Computed values

amorphous Si15Ge12Se73 by r²SCAN+rVV10 (remark: a learned potential made the glass) => electronic dielectric constant 5.60, static dielectric constant 7.37